First-principles data

cubic FeGeO6Sr2 (#225) was studied in HSE06, where its largest magnitude of the magnetisation integrated over one Fe-centred atomic sphere equals 3.61 Bohr magnetons.
Within r²SCAN+rVV10, monoclinic C5H12ClN (#14) is found to have an E(VB) − E(VB−1) of 0.00 eV.